First-principles data

1. HgPtSr₂ (space group Amm2), species: Cd Ga Ge Sn Tl Zn: r2SCAN+rVV10 energy given off on taking up solid Sn 1.33 eV per Sn atom, first-stage gravimetric Sn uptake capacity 10.4 %, energy given off on taking up solid Tl 0.55 eV per Tl atom, first-stage gravimetric Tl uptake capacity 17.9 %, energy given off on taking up solid Zn 0.65 eV per Zn atom, first-stage gravimetric Zn uptake capacity 5.7 %